Computed values

| Compound | Symmetry | Theory | Result |
|---|---|---|---|
| SrS2 | Immm | r²SCAN+rVV10 | energy above hull (E_hull) 76 meV per atom; cohesive energy 4.28 eV/atom; mass per unit volume 3.19 g/cc |
| Y3W2SbO12 | P2, monoclinic | r2SCAN meta-GGA | bulk modulus B0 135 GPa |